Simulation summary

* Ta2NbSnS8 [Pmm2]: rVV10 unit cell volume (12 atoms) 254.2 Å³
* CdLa3O [Pm-3m]: PBEsol volume of the conventional unit cell (5 atoms) 125.5 Å³
* InGaP2 [P3m1]: PBEsol volume of the unit cell 90.72 Å³, number of formula units Z 1, volume per atom 22.68 Å³
* MnZnB [Cmmm]: r²SCAN unit cell volume 130.8 Å³, number of formula units Z 4
* CsPtTeO6 [P312]: r²SCAN volume of the unit cell 161.8 Å³, number of atoms in the cell 9, volume per atom 17.98 Å³
* C8H8N2S2 [P21/c]: r²SCAN+rVV10 cell volume (Z = 4) 844.8 Å³
* Ag2Mn2Si2O7 [Ama2]: PBE+U cell volume V 729.6 Å³, number of atoms in the cell 52, volume per atom 14.03 Å³
* NbGa3B2 [Pm]: r²SCAN unit cell volume (72 atoms) 986.4 Å³
* Fe8PtNi3 [P-3m1]: SevenNet-0 (machine-learned potential) unit cell volume 142.2 Å³, number of atoms in the cell 12
* Nb5Mo [P4/mmm]: MACE-MPA-0 (machine-learned potential) cell volume (6 atoms) 106.5 Å³
* Sr2SnTiO6 [P4/mmm]: PBEsol volume of the unit cell 126.2 Å³, number of atoms in the cell 10, volume per atom 12.62 Å³
* In2CoNiSb2 [R3m]: MACE-MPA-0 (machine-learned potential) cell volume V (hexagonal axes, 18 atoms) 365.9 Å³, volume per atom 20.33 Å³